* WS₂ with Nb impurities at 10^17 cm⁻³, grown at 900 °C under conditions corresponding to 0 on a scale from anion-poor (0) to anion-rich (1): VASP (PBEsol) log₁₀ of the valence-band hole concentration in cm⁻³ 16.80, log₁₀(solubility/cm⁻³) 20.20, chemical-potential supersaturation -1.14 eV
* MoS₂ with Nb impurities at 10^19 cm⁻³, grown at 480 °C under conditions corresponding to 0 on a scale from anion-poor (0) to anion-rich (1): our DFT code (r2SCAN) log₁₀ of the valence-band hole concentration in cm⁻³ 18.46, acceptor level measured from the valence-band edge 0.0980 eV, chemical-potential supersaturation -0.115 eV
* 4H-SiC, doped with 10^20 cm⁻³ Al, grown at 2200 °C with anion share 1 and 10^−1 bar of hydrogen, annealed at 1200 °C: VASP (PBEsol with hybrid band edges) (remark: hydrogen from H2 or its compound with the anion, whichever gives it the lower chemical potential) log₁₀ of the valence-band hole concentration in cm⁻³ 17.61, acceptor level measured from the valence-band edge 0.354 eV, chemical-potential supersaturation -0.288 eV
* GaAs with Zn impurities at 10^20.7 cm⁻³, grown at 900 °C under conditions corresponding to 0.9 on a scale from anion-poor (0) to anion-rich (1): VASP (PBEsol) log₁₀ of the valence-band hole concentration in cm⁻³ 20.70, log₁₀(solubility/cm⁻³) 20.82, chemical-potential supersaturation -0.0878 eV